Within DFT-r2SCAN, amorphous N20Si20W60 (remark: a learned potential made the glass) is found to have a density of 14.1 g/cm³.
Within DFT-r2SCAN, Al3Fe4 [No. 139] is found to have a density of 5.67 g/cm³, an energy above competing phases of 38 meV/atom, a cohesive energy of 4.40 eV/atom and a states at Fermi level of 0.33 per eV per atom.
Within r2SCAN+rVV10, CsO8ScSe2 [No. 147] is found to have a density of 3.78 g/cm³, an energy above competing phases of -34 meV/atom and a cohesive energy of 4.47 eV/atom.
Ni5Pt6Sn [No. 71] was studied in DFT-r2SCAN, where its density equals 15.8 g/cm³.
Within DFT-r2SCAN, ordered CuIn0.5Al0.5O2 [No. 13] is found to have a density of 5.90 g/cm³, an energy above competing phases of 55 meV/atom and a cohesive energy of 4.91 eV/atom.
amorphous Te63Se21Ge16 was studied in r2SCAN+rVV10 (remark: a learned potential made the glass), where its density equals 5.208 g/cm³, its Young's modulus equals 17.097 GPa, its mean coordination equals 2.400, its mean bond length equals 2.632 Å and its formation energy equals 0.016 eV/atom.
CuGaNi2 [No. 123] was studied in DFT-r2SCAN, where its density equals 9.197 g/cm³, its mean distance to the nearest neighbour equals 2.487 Å, its lattice constant a equals 3.673 Å, its lattice constant c equals 3.355 Å and its mean distance from the Ni site to its 12 nearest neighbours equals 2.524 Å.
InNbO3 [No. 227] was studied in DFT-r2SCAN, where its density equals 5.74 g/cm³, its energy above competing phases equals 69 meV/atom, its cohesive energy equals 5.75 eV/atom and its states at Fermi level equals 0.05 per eV per atom.
InPtS4 [No. 143] was studied in r2SCAN+rVV10, where its density equals 5.38 g/cm³, its energy above competing phases equals 42 meV/atom, its cohesive energy equals 4.01 eV/atom and its states at Fermi level equals 0.02 per eV per atom.
Se10V2Zr3 [No. 12] was studied in r2SCAN+D3(BJ), where its density equals 5.493 g/cm³, its mean distance to the nearest neighbour equals 2.569 Å, its lattice constant a equals 13.66 Å, its lattice constant b equals 3.701 Å, its lattice constant c equals 13.94 Å and its β of the conventional cell equals 91.22 °.
Within DFT-r2SCAN, Ca2GaNiO5 [No. 46] is found to have a density of 4.53 g/cm³, an energy above competing phases of 13 meV/atom, a cohesive energy of 5.22 eV/atom and a states at Fermi level of 0.08 per eV per atom.
Within DFT-r2SCAN, Y3Os8B6 [Fmmm] is found to have a density of 13.3 g/cm³.
Within DFT-r2SCAN, Ag2Ir2O5 [No. 166] is found to have a density of 9.75 g/cm³, an energy above competing phases of 252 meV/atom, a cohesive energy of 4.23 eV/atom and a states at Fermi level of 0.47 per eV per atom.
Ba2MnNbS6 [No. 225] was studied in DFT-r2SCAN, where its density equals 4.46 g/cm³.
ordered Si0.625Ge0.375 [No. 1] was studied in DFT-r2SCAN, where its density equals 3.861 g/cm³, its mean distance to the nearest neighbour equals 2.356 Å, its lattice constant a equals 5.848 Å, its lattice constant b equals 5.848 Å, its lattice constant c equals 5.848 Å and its mean distance from Si to its 4 nearest neighbours equals 2.402 Å.
Within a learned potential, amorphous SiO2-Y2O3-Al2O3 (molar ratio 75:15:10) is found to have a density of 3.018 g/cm³, a number density of 71.368 atoms/nm³ and a mean coordination of the cations of 4.608.